trigonal HoI6RbSn (P312); r2SCAN+rVV10; ab-plane effective electron mass 2.1 mₑ; electron mass parallel to the c-axis 4.3 mₑ
NiWO4(010) grown on Na2Te(111); r2SCAN+rVV10; separation work 0.57 J/m^2; shortest interatomic distance across the interface 2.31 angstrom; dipole-induced potential shift at the interface 1.19 eV
cubic AlFeOsV (F-43m), neutral vacancy on the aluminum sublattice (v_Al), Al-rich; r²SCAN; ΔEf 4.02 eV
tetragonal Cs5Nb14O20 (I4/mmm), (001) surface; GGA-PBEsol; surface energy per unit area 0.04 J/m^2
monoclinic magnesium tetraphosphide (P21/c), (001) surface, terminated by a half layer of Mg, with P beneath; r²SCAN; surface energy per unit area 1.06 J/m^2
triclinic C6H14CuN4O12 (P-1); BEEF-vdW; magnetization M 0.03 μ_B/atom
YCrB4 (Pbam); r²SCAN; fraction of incident sunlight absorbed by an opaque specimen 51 %; light transmittance τv of a 10 nm layer 23 %; hyperbolic bandwidth 0.00 eV; average imaginary part of the interband relative permittivity (800–2500 nm) 23
monoclinic PtTe5Y6 (C2/m); r2SCAN+rVV10; Y–Pt nearest-neighbor distance 2.76 angstrom; Y–Te nearest-neighbor distance 3.09 angstrom
amorphous Te0.83Ag0.11Ge0.06; r2SCAN with HSE06's shift (remark: a learned potential made the glass); index of refraction (n) for 1550 nm light 5.194
ZrAgAuZn (F-43m); r²SCAN; heat of formation -0.32 eV per atom
triclinic C11H12ClN3S2 (P-1); r2SCAN+rVV10; energy above the convex hull 197 meV atom⁻¹; cohesive energy 4.74 eV per atom; crystallographic density Dx 1.54 g/cm³
monoclinic AgCa2O6Ta (P21/m); HSE; computed minimum direct band gap 1.87 eV; computed band gap including spin-orbit coupling 1.67 eV
tetragonal MnNi3Pt4 (I4/mmm); PBEsol+DMFT; highest long-lived on-site d-electron moment in the paramagnetic (PM) phase 3.678 μB; largest instantaneous d-shell magnetic moment 3.833 μB
tetragonal BIr2Rh4Zr2 (I4/mmm); r²SCAN; modulus of elasticity in shear 124 GPa; modulus of elasticity 320 GPa; ν 0.29; crystallographic density Dx 12.7 g/cm³; bulk modulus 256 GPa; universal anisotropy factor AU 0.05
L12 TiPd3 (Pm-3m); optB86b-vdW; DOS near EF (about ±0.4 eV) 0.917 states/eV per atom
tetragonal B2CoCr2 (P4/mbm); r²SCAN; mean Cr spin moment together with the spin it induces in its surroundings 1.47 μB; mean Co spin moment together with the spin it induces in its surroundings 1.68 μB
trigonal Hf2Se3Te3Ti (P3m1), phosphorus substituting for tellurium (PTe) (site 3 of 3), 1 in 12; rVV10; DOS near EF (about ±0.4 eV) 0.281 states/eV per atom
EuIrAl4Si2 (P4/mmm); r²SCAN; Eu-site Vzz 6.23 ×10²¹ V/m²; asymmetry parameter η of the Eu EFG tensor 0.00; absolute value of eQV_zz/h at the europium nucleus 136 MHz; maximum europium nuclear quadrupole resonance (NQR) frequency 40.8 MHz; Al-site Vzz 2.94 ×10²¹ V/m²; asymmetry parameter η of the Al EFG tensor 0.87
cubic Mg3P8Si6 (P4332), vacancy on the silicon sublattice (VSi); r2SCAN with HSE06 band edges (remark: further charges may be stable); zero-phonon energy for hole capture at a centre of charge -2 1.81 eV; lattice relaxation energy for hole capture by the -2 charge state 0.40 eV; Eem (radiative h⁺ capture, initial charge -2) 1.40 eV; emission FWHM at 300 K for hole capture in charge state -2 0.36 eV
monoclinic SrCm2F8 (C2/m); r²SCAN; energy above the convex hull 47 meV atom⁻¹; cohesive energy 5.70 eV per atom; crystallographic density Dx 7.72 g/cm³; net magnetic moment 0.00 μB per formula unit; SOC-corrected formation energy -4.195 eV per atom
monoclinic GeSc4Te4 (C2/m), (110) surface, 7.6 Å film; HSE; computed direct gap Eg,dir 1.157 eV
Na3FePd2O6 (P-1); r2SCAN+U; Fe-site Vzz 6.37 ×10²¹ V/m²; asymmetry parameter η of the Fe EFG tensor 0.54
PbYInCl6 (P-31c); r2SCAN+rVV10; heat of formation -1.87 eV per atom
chalcopyrite CdSiAs2 (I-42d), interstitial Si, in the growth that favours it most; r2SCAN with HSE06 band edges; formation energy at the VBM for charge state +4 2.76 eV; formation energy at the VBM for charge state +3 2.50 eV; formation energy at the VBM for charge state +2 2.34 eV; formation energy at the VBM for charge state +1 2.69 eV; formation energy at the VBM for charge state 0 3.42 eV; formation energy at the VBM for charge state -1 4.93 eV
monoclinic Ag2CdS2Se2Sn (C2); r2SCAN+rVV10 and r2SCAN; C46 -1.8 GPa
triclinic C2H9AsN4O4S (P-1); r2SCAN+rVV10; energy above the convex hull 94 meV atom⁻¹; cohesive energy 4.09 eV per atom; crystallographic density Dx 2.02 g/cm³
ZrTeFI (R3m); r2SCAN+D3(BJ); heat of formation -1.95 eV per atom
orthorhombic MgPb2S2Se (Immm); SCAN0; computed direct gap Eg,dir 2.694 eV
AgAlTe2 (I-42d), temperature: 300; r2SCAN+rVV10; lattice thermal conductivity κL in the c direction at 300 K from the phonon BTE with the r2SCAN functional 1.43 W/(m·K)
monoclinic AuCoTh2 (P21/m); r²SCAN; average Bader volume of Th 23.8 Å³; average Bader volume of Co 19.9 Å³; average Bader volume of Au 27.6 Å³
monoclinic bismuth orthoniobate (C2/c), +2% biaxial strain in the (001) plane, other dimensions held; HSE; wavenumber of the lowest-lying optical phonon at the Brillouin zone centre (negative if imaginary) 18.63 cm⁻¹
orthorhombic HfMn2O8W (Cmmm); r2SCAN+U and HSE06; maximum polar-mode LO frequency ωLO 796 cm⁻¹